r2SCAN with spin–orbit coupling gives hole carriers in C6H5O3PSn (space group #9) (remark: The holes are so heavy that they may hop rather than move in bands, which the calculation assumes) a thermopower S with 1e+18 carriers/cm³ at 300 K of 726 uV/K, a thermopower S with 1e+19 carriers/cm³ at 300 K of 528 uV/K, a thermopower S with 1e+20 carriers/cm³ at 300 K of 329 uV/K and a thermopower S with 1e+21 carriers/cm³ at 300 K of 134 uV/K.

r2SCAN gives SrZn2N2 (space group P-3m1) an electron DOS effective mass of 0.14 m_0, an effective DOS N_c (T = 300 K) of 1.2e+18 per cm³, an energy separation between the two lowest conduction bands of 2.39 eV, an effective mass of a hole (m*_h) of 0.76 m_0, a density-of-states mass m_d* for holes of 1.5 m_0 and a VB effective density of states at 300 K of 4.5e+19 per cm³.